FeCo₃Pd₃ [R3m, no. 160] | PBEsol (remark: another spin order may be lower) | magnetic moment: 8.92 μB per formula unit
Fe2P-type Pt₂Ge | r²SCAN | magnetic moment: 0.00 μB per formula unit
Y₂Pd₃Ga₄ [Cmce, no. 64] | r²SCAN | magnetic moment: 0.00 μB per formula unit
NbPtAu [Pmmn, no. 59] | PBEsol | magnetic moment: 0.00 μB per formula unit
ScCo₆Ge₆ [P6/mmm, no. 191] | r²SCAN | magnetic moment: 0.00 μB per formula unit
SrPtZn₄ [P6̄m2, no. 187] | r²SCAN | magnetic moment: 0.00 μB per formula unit
LiBa₂NiO₄ [I4̄, no. 82] | r2SCAN+U | magnetic moment: 3.00 μB per formula unit
HfZr₃CN₃ [Pm3̄m, no. 221] | r²SCAN | magnetic moment: 0.00 μB per formula unit
Fe₄PtNi₃ [R3m, no. 160] | r²SCAN (remark: another spin order may be lower) | magnetic moment: 14.14 μB per formula unit
TaGeSi [P4/nmm, no. 129] | r²SCAN | magnetic moment: 0.00 μB per formula unit
L21 LaCu₂In | r²SCAN | magnetic moment: 0.00 μB per formula unit
PuOBr [P4/nmm, no. 129] | HSEsol (remark: other calculations of this phase find no net moment) | magnetic moment: 5.00 μB per formula unit